Cu2BeSiS4 (I-42m) / r2SCAN / pressure coefficient dω/dp of the highest optical phonon: 6.7 cm-1/GPa / Gruneisen parameter of the highest phonon mode: 1.11 / smallest Gruneisen parameter of phonon modes at 50 cm-1 and above: 0.19 / modulus of volume elasticity: 94 GPa
Ba4CaTe5 (R-3m) / r2SCAN / lowest optical phonon frequency at Γ (imaginary shown as negative): 35.21 cm-1 / mean κ_lat (T = 300 K): 3.283 W/(m K) / 300 K lattice thermal conductivity (LTC) transverse to the c axis: 3.279 W/(m K) / c-axis κ_lat at 300 K: 3.290 W/(m K) / isotopically pure lattice thermal conductivity κ_pure at 300 K, averaged over x, y and z: 3.341 W/(m K)